Task: estimate the PET-MAD-S 1.6 (machine-learned potential) result for hexagonal LuCuCd (P63/mmc).
Answer: unit cell volume 117.4 Å³, number of atoms in the cell 6 and volume per atom 19.57 Å³

Task: estimate the r²SCAN result for hexagonal Ba2TaF9 (P-62m).
Answer: volume of the unit cell (36 atoms) 499.7 Å³